Simulation summary

At the r²SCAN level, MgBa2O3 in C2/c shows an elastic constant (C44) of 35.7 GPa, an elastic constant (C55) of 44.0 GPa, an elastic constant (C66) of 23.2 GPa, an elastic constant (C15) of -11.9 GPa, an elastic constant (C25) of -4.7 GPa and an elastic constant (C35) of 0.0 GPa.
At the r²SCAN level, Sn4Au2Co in C2/m shows an elastic constant (C46) of 26.7 GPa.
At the r²SCAN level, Sc6NiIr5 in Cmmm shows an elastic constant (C11) of 273 GPa, an elastic constant (C12) of 106 GPa, an elastic constant (C13) of 125 GPa, an elastic constant (C22) of 271 GPa, an elastic constant (C23) of 123 GPa and an elastic constant (C33) of 254 GPa.
According to r²SCAN, Tb2Ru2O7 in Fd-3m has an elastic constant (C11) of 341 GPa, an elastic constant (C12) of 147 GPa and an elastic constant (C44) of 95.7 GPa.
At the r²SCAN level, Ba6Ge2O in P2_1/c shows an elastic constant (C11) of 40.8 GPa, an elastic constant (C12) of 17.7 GPa, an elastic constant (C13) of 16.8 GPa, an elastic constant (C22) of 29.8 GPa, an elastic constant (C23) of 14.6 GPa and an elastic constant (C33) of 36.3 GPa.
At the r²SCAN level, HfCoGa in P-62m shows an elastic constant (C11) of 261 GPa, an elastic constant (C12) of 94.8 GPa, an elastic constant (C13) of 124 GPa, an elastic constant (C33) of 197 GPa and an elastic constant (C44) of 106 GPa.
According to r²SCAN, Ru6V5Si in P2/m has an elastic constant (C44) of 119 GPa, an elastic constant (C55) of 92.3 GPa, an elastic constant (C66) of 110 GPa, an elastic constant (C15) of -29.1 GPa, an elastic constant (C25) of 44.1 GPa and an elastic constant (C35) of -17.7 GPa.
At the r²SCAN level, AlNdH6 in R-3m shows an elastic constant (C11) of 148 GPa, an elastic constant (C12) of 29.7 GPa, an elastic constant (C13) of 18.7 GPa, an elastic constant (C33) of 252 GPa, an elastic constant (C44) of 35.5 GPa and an elastic constant (C14) of -2.3 GPa.
According to r²SCAN+rVV10, CdLuCsTe3 in Cmcm has an elastic constant (C11) of 54.0 GPa, an elastic constant (C12) of 13.5 GPa, an elastic constant (C13) of 10.8 GPa, an elastic constant (C22) of 28.4 GPa, an elastic constant (C23) of 9.8 GPa and an elastic constant (C33) of 67.2 GPa.
According to r²SCAN, SnGa2InBa in Imm2 has an elastic constant (C44) of 26.6 GPa, an elastic constant (C55) of 33.5 GPa and an elastic constant (C66) of 23.4 GPa.
At the r²SCAN level, In7Pt2La in I4/mmm shows an elastic constant (C11) of 141 GPa, an elastic constant (C12) of 43.5 GPa, an elastic constant (C13) of 55.3 GPa, an elastic constant (C33) of 133 GPa, an elastic constant (C44) of 39.4 GPa and an elastic constant (C66) of 39.4 GPa.
At the r²SCAN level, C14 Mg2Y shows an elastic constant (C11) of 85.1 GPa, an elastic constant (C12) of 28.7 GPa, an elastic constant (C13) of 20.5 GPa, an elastic constant (C33) of 93.8 GPa and an elastic constant (C44) of 22.8 GPa.
According to r²SCAN+rVV10, C8H8EuNO9 in P-1 has an elastic constant (C44) of 12.2 GPa, an elastic constant (C55) of 11.1 GPa, an elastic constant (C66) of 13.0 GPa, an elastic constant (C14) of -3.7 GPa, an elastic constant (C15) of 5.6 GPa and an elastic constant (C16) of 3.5 GPa.
At the r²SCAN level, SnGa3In3 in R-3 (remark: elastically unstable) shows an elastic constant (C15) of 0.0 GPa.
At the r²SCAN level, SrLiB3S6 in Cc shows an elastic constant (C11) of 62.3 GPa, an elastic constant (C12) of 22.9 GPa, an elastic constant (C13) of 16.3 GPa, an elastic constant (C22) of 54.4 GPa, an elastic constant (C23) of 15.6 GPa and an elastic constant (C33) of 27.2 GPa.
According to r²SCAN, Fe4HfSc in F-43m has an elastic constant (C11) of 232 GPa, an elastic constant (C12) of 90.7 GPa and an elastic constant (C44) of 96.4 GPa.